1. orthorhombic Li₄IBrCl₂ [#31]: r²SCAN+rVV10 electric field gradient V_zz at I -3.51 ×10²¹ V/m², asymmetry parameter of the electric field gradient at I 0.65, magnitude of e²qQ/h at the I site 58.4 MHz, highest nuclear quadrupole resonance frequency of iodine 16.4 MHz, electric field gradient V_zz at Br 3.05 ×10²¹ V/m², asymmetry parameter of the electric field gradient at Br 0.77
2. hexagonal Ba₅Nb₃O₃F₂₀ [#176]: r2SCAN meta-GGA electron band mass 3.60 m_e
3. YPdSi2 [Pnma]: r2SCAN meta-GGA mean atoms-in-molecules (AIM) charge on Y 1.68 e, mean atoms-in-molecules (AIM) charge on Pd -0.85 e, mean atoms-in-molecules (AIM) charge on Si -0.41 e
4. RuSb in contact with AlGaAs₂(001): r²SCAN with HSE06 band edges (remark: this method failed its lab check) n-SBH 1.10 eV, p-SBH 0.64 eV
5. monoclinic SrLa₈Co₂ [#12]: r2SCAN meta-GGA ρλ product along the least favorable axis 37.2 ×10⁻¹⁶ Ω m²
6. alpha-barium aluminum pentafluoride: HSE06 hybrid DFT computed VBM–CBM gap 10.01 eV
7. tetragonal CoGa₃ [#136]: PBE+D3 spin moment at the Co site 0.00 Bohr magnetons
8. monoclinic Ba₂GeS₅ [#8]: r²SCAN and r²SCAN+rVV10 low-frequency dielectric constant 12.4